Computed values

Q: What does r2SCAN shifted to the HSE06 gap give for TlScSb2O8 (space group Cmmm)?
A: The computed onset–gap separation (E_onset − E_gap) is 0.76 eV, the direct-transition absorption onset at α = 10 × 10⁴ cm⁻¹ is 4.26 eV, the optical absorption coefficient for vertical transitions at a wavelength of 589 nm is 0.00 per μm and the ideal solar cell efficiency for a 0.5 μm thick absorber with direct absorption only is 1.2 %.

Task: estimate the r2SCAN shifted to the HSE06 gap result for KCoIrS3 (space group P21/m).
Answer: computed onset–gap separation (E_onset − E_gap) 0.01 eV, direct-transition absorption onset at α = 10 × 10⁴ cm⁻¹ 2.43 eV, optical absorption coefficient for vertical transitions at a wavelength of 589 nm 0.00 per μm and ideal solar cell efficiency for a 0.5 μm thick absorber with direct absorption only 19.1 %

Task: estimate the r2SCAN shifted to the HSE06 gap result for Ag2InGaO4 (space group P-3m1).
Answer: computed onset–gap separation (E_onset − E_gap) 1.97 eV, direct-transition absorption onset at α = 10 × 10⁴ cm⁻¹ 4.46 eV, optical absorption coefficient for vertical transitions at a wavelength of 589 nm 0.00 per μm and ideal solar cell efficiency for a 0.5 μm thick absorber with direct absorption only 0.6 %

Q: What does r2SCAN shifted to the HSE06 gap give for In2GaAlS6 (space group C2/c)?
A: The computed onset–gap separation (E_onset − E_gap) is 0.45 eV, the direct-transition absorption onset at α = 10 × 10⁴ cm⁻¹ is 3.48 eV, the optical absorption coefficient for vertical transitions at a wavelength of 589 nm is 0.00 per μm and the ideal solar cell efficiency for a 0.5 μm thick absorber with direct absorption only is 8.6 %.

Task: estimate the r2SCAN shifted to the HSE06 gap result for K3PaV2S6 (space group C2/m).
Answer: computed onset–gap separation (E_onset − E_gap) 0.02 eV, direct-transition absorption onset at α = 10 × 10⁴ cm⁻¹ 2.66 eV, optical absorption coefficient for vertical transitions at a wavelength of 589 nm 0.00 per μm and ideal solar cell efficiency for a 0.5 μm thick absorber with direct absorption only 12.4 %

Task: estimate the r2SCAN shifted to the HSE06 gap result for Li2ZnRhF8 (space group Cmmm).
Answer: computed onset–gap separation (E_onset − E_gap) 0.04 eV, direct-transition absorption onset at α = 10 × 10⁴ cm⁻¹ 4.21 eV, optical absorption coefficient for vertical transitions at a wavelength of 589 nm 0.00 per μm and ideal solar cell efficiency for a 0.5 μm thick absorber with direct absorption only 13.4 %

Q: What does r2SCAN+U shifted to the HSE06 gap give for NaNi2RuO6 (space group R3)?
A: The computed onset–gap separation (E_onset − E_gap) is 0.21 eV, the direct-transition absorption onset at α = 10 × 10⁴ cm⁻¹ is 2.19 eV, the optical absorption coefficient for vertical transitions at a wavelength of 589 nm is 0.00 per μm and the ideal solar cell efficiency for a 0.5 μm thick absorber with direct absorption only is 17.3 %.

Task: estimate the r2SCAN+rVV10 shifted to the HSE06 gap result for TlCoZrSe3 (space group P21/m).
Answer: computed onset–gap separation (E_onset − E_gap) 0.15 eV, direct-transition absorption onset at α = 10 × 10⁴ cm⁻¹ 1.71 eV, optical absorption coefficient for vertical transitions at a wavelength of 589 nm 14 per μm and ideal solar cell efficiency for a 0.5 μm thick absorber with direct absorption only 27.8 %

Task: estimate the r2SCAN shifted to the HSE06 gap + spin-orbit coupling result for Bi3GaTe6 (space group Cmc21).
Answer: computed onset–gap separation (E_onset − E_gap) 0.20 eV, direct-transition absorption onset at α = 10 × 10⁴ cm⁻¹ 0.75 eV, optical absorption coefficient for vertical transitions at a wavelength of 589 nm 62 per μm and ideal solar cell efficiency for a 0.5 μm thick absorber with direct absorption only 8.2 %

Q: What does r2SCAN+rVV10 shifted to the HSE06 gap give for C24H16N2 (space group P-1)?
A: The computed onset–gap separation (E_onset − E_gap) is 0.00 eV, the direct-transition absorption onset at α = 10 × 10⁴ cm⁻¹ is 2.28 eV, the optical absorption coefficient for vertical transitions at a wavelength of 589 nm is 0.00 per μm and the ideal solar cell efficiency for a 0.5 μm thick absorber with direct absorption only is 17.7 %.

Q: What does r2SCAN shifted to the HSE06 gap give for Li3Ca2TaS6 (space group C2/m)?
A: The computed onset–gap separation (E_onset − E_gap) is 0.35 eV, the direct-transition absorption onset at α = 10 × 10⁴ cm⁻¹ is 2.82 eV, the optical absorption coefficient for vertical transitions at a wavelength of 589 nm is 0.00 per μm and the ideal solar cell efficiency for a 0.5 μm thick absorber with direct absorption only is 8.9 %.

Task: estimate the r2SCAN shifted to the HSE06 gap result for La2CuPtO6 (space group P21/m).
Answer: computed onset–gap separation (E_onset − E_gap) 0.17 eV, direct-transition absorption onset at α = 10 × 10⁴ cm⁻¹ 2.62 eV, optical absorption coefficient for vertical transitions at a wavelength of 589 nm 0.00 per μm and ideal solar cell efficiency for a 0.5 μm thick absorber with direct absorption only 13.5 %

Q: What does r2SCAN shifted to the HSE06 gap + spin-orbit coupling give for Tl6AtBr5 (space group C2/m)?
A: The computed onset–gap separation (E_onset − E_gap) is 0.14 eV, the direct-transition absorption onset at α = 10 × 10⁴ cm⁻¹ is 2.84 eV, the optical absorption coefficient for vertical transitions at a wavelength of 589 nm is 0.52 per μm and the ideal solar cell efficiency for a 0.5 μm thick absorber with direct absorption only is 18.1 %.

Task: estimate the r2SCAN+U+rVV10 shifted to the HSE06 gap result for Li2SrMnCl8 (space group P-1).
Answer: computed onset–gap separation (E_onset − E_gap) 0.04 eV, direct-transition absorption onset at α = 10 × 10⁴ cm⁻¹ 2.40 eV, optical absorption coefficient for vertical transitions at a wavelength of 589 nm 5.9 per μm and ideal solar cell efficiency for a 0.5 μm thick absorber with direct absorption only 26.6 %

Q: What does r2SCAN+rVV10 shifted to the HSE06 gap give for Ca2ZnSb2 (space group Cmc21)?
A: The computed onset–gap separation (E_onset − E_gap) is 0.39 eV, the direct-transition absorption onset at α = 10 × 10⁴ cm⁻¹ is 2.29 eV, the optical absorption coefficient for vertical transitions at a wavelength of 589 nm is 5.4 per μm and the ideal solar cell efficiency for a 0.5 μm thick absorber with direct absorption only is 15.3 %.

Task: estimate the r2SCAN+U+rVV10 shifted to the HSE06 gap result for TlSnVCl6 (space group P312).
Answer: computed onset–gap separation (E_onset − E_gap) 0.02 eV, direct-transition absorption onset at α = 10 × 10⁴ cm⁻¹ 1.83 eV, optical absorption coefficient for vertical transitions at a wavelength of 589 nm 12 per μm and ideal solar cell efficiency for a 0.5 μm thick absorber with direct absorption only 23.4 %